Formula & Space group & Case & Method & Remark & Result \\
\hline
iron digermanide & C2/m & - & DFT (r2SCAN) & - & bulk elastic modulus 105 GPa \\
Zn$_{3}$Ga$_{2}$N$_{5}$ & P$\bar{3}$m1 & no spin & DFT (r2SCAN) & - & calculated E$_{gap}$ 0.00 eV \\
(1 1 0) antiperovskite Mn$_{3}$RhN surface & Pm$\bar{3}$m & half a layer of Mn termination above MnRhN & DFT (r2SCAN) & - & direction-averaged surface stress (tensile positive) 1.4 N/m \\
Ba$_{8}$AgAu$_{5}$ & I$\bar{4}$ & - & DFT (r2SCAN) & - & average atomic basin volume of barium from Bader analysis 31.7 Å^3; average atomic basin volume of silver from Bader analysis 44.1 Å^3; average atomic basin volume of gold from Bader analysis 44.7 Å^3 \\
KMo$_{2}$O$_{5}$ & P$\bar{1}$ & - & r2SCANh & - & calculated E$_{gap}$ 0.00 eV \\
Li2Hf2IrPtAlSn & R3m & temperature: 300, doping: 20 & scattering in proportion to the density of states in r2SCAN with spin-orbit coupling & - & thermoelectric power for 10²⁰ electrons/cm³ at 300 K assuming a relaxation time inversely proportional to the density of states -330 μV/K; thermoelectric power for 10²⁰ holes/cm³ at 300 K in the DOS scattering model 235 μV/K \\
LaAu$_{2}$ZnGa$_{2}$ & P$\bar{3}$m1 & - & hybrid DFT (HSE06) & - & average volume per atom 20.3 Å3/atom \\
ordered In$_{0.125}$Al$_{0.875}$N & Cm & N on the Al site, site 4b at 0.34 0.25 0.18 & hybrid DFT (HSE06) & further charges may be stable & emission linewidth at 300 K for hole capture by the -1 charge state 0.70 eV \\
Ca$_{2}$YMg$_{9}$ & R$\bar{3}$m & - & DFT (r2SCAN) & - & electron count per formula unit in the interstitial region 2.90 \\
Sc5Bi4 & I4/m & - & r2SCAN+rVV10 & - & elastic modulus c$_{11}$ 55.3 GPa; elastic modulus c$_{12}$ 38.8 GPa; elastic modulus c$_{13}$ 25.7 GPa; elastic modulus c$_{33}$ 94.3 GPa; elastic modulus c$_{44}$ 19.8 GPa; elastic modulus c$_{66}$ 30.1 GPa \\
In12GaBi3 & P4/mmm & - & DFT (r2SCAN) & elastically unstable & calculated density 7.87 g/cm3 \\
In$_{2}$CrBr$_{8}$ & C2/m & - & r2SCAN+U+rVV10 & - & calculated smallest valence-to-conduction band separation at the same k-point 1.53 eV \\